HSE06 predicts that MgPb₃SnS₅ (R3m, No. 160) has a conventional cell volume (hexagonal axes) of 730.1 Å³ and a number of formula units Z of 3.